Computed values

crystal & space group & method & result \\
\hline
monoclinic MoVBaO₆ & C2 & r2SCAN+U & average spin moment ms per V site including the moments it induces 1 μB \\
rhombohedral GaMn₂C & R3̄m & DFT (r2SCAN) & average spin moment ms per Mn site including the moments it induces 2.39 μB \\
FeSi2 & P4/mmm & DFT (r2SCAN) & average spin moment ms per Fe site including the moments it induces 0.15 μB \\
trigonal PdSb₂O₆ & P3̄1m & DFT (r2SCAN) & average spin moment ms per Pd site including the moments it induces 1.93 μB \\
MnNbVO6 & Cm & r2SCAN+U & average spin moment ms per Mn site including the moments it induces 5 μB \\
monoclinic CoK₂I₃Br & P2₁/m & r2SCAN+U+rVV10 & average spin moment ms per Co site including the moments it induces 3 μB \\
trigonal MoHfPaO₆ & P3̄1c & r2SCAN+U & average spin moment ms per Mo site including the moments it induces 3 μB \\
triclinic C₁₆H₁₈CuO₁₀ & P1̄ & r2SCAN+rVV10 & average spin moment ms per Cu site including the moments it induces 1 μB \\
CaCrF5 & C2/c & r2SCAN+U & average spin moment ms per Cr site including the moments it induces 3 μB \\
rhombohedral VScY₂O₆ & R3 & r2SCAN+U & average spin moment ms per V site including the moments it induces 2 μB \\
monoclinic OsNa₃K₂O₆ & C2/m & DFT (r2SCAN) & average spin moment ms per Os site including the moments it induces 1 μB \\
orthorhombic SnCrAgS₃ & Cmcm & DFT (r2SCAN) & average spin moment ms per Cr site including the moments it induces 3 μB \\